Li2ScIO6 (space group R3), self-trapped hole / r2SCAN / trapping energy 0.80 eV / level above valence band 2.13 eV / distortion energy 1.33 eV / hopping barrier 0.33 eV
La3Au3Bi4 (space group I-43d), self-trapped hole / r2SCAN+rVV10 (remark: no self-trapped carrier was found) / trapping energy 0.00 eV
SnSiSe3 (space group P21/c), self-trapped electron / r2SCAN+rVV10 (remark: no self-trapped carrier was found) / trapping energy 0.00 eV
BaZnP2O7 (space group P-1), self-trapped electron / r2SCAN / trapping energy 0.44 eV / level below conduction band 2.47 eV / distortion energy 2.03 eV / hopping barrier 0.44 eV
witherite (barium carbonate) (space group Pnma), self-trapped hole (STH) / r2SCAN / trapping energy 0.82 eV / level above valence band 1.88 eV / distortion energy 1.06 eV / hopping barrier 0.24 eV
octachloronaphthalene (space group P21/c), small electron polaron / r2SCAN+rVV10 (remark: the carrier may be free) / trapping energy 0.03 eV / level below conduction band 0.14 eV / distortion energy 0.11 eV
Hf2ON2 (space group I4/mmm), self-trapped hole (STH) / r2SCAN (remark: no self-trapped carrier was found) / trapping energy 0.00 eV
CrO3 (space group Ama2), self-trapped electron / r2SCAN+rVV10 / trapping energy 0.25 eV / level below conduction band 0.65 eV / distortion energy 0.40 eV / hopping barrier 0.03 eV